Calculated properties

1. Er2GeSi2 (space group Immm): phonons alone in r²SCAN, at 300 K electron mean free path λ at 300 K (r2SCAN) 10.0 nm
2. ThRe2Si2 (space group Imma): phonons alone in r²SCAN, at 300 K electron mean free path λ at 300 K (r2SCAN) 5.4 nm
3. TiVB4 (titanium vanadium boride) (space group P6/mmm): phonons alone in r²SCAN, at 300 K electron mean free path λ at 300 K (r2SCAN) 11.6 nm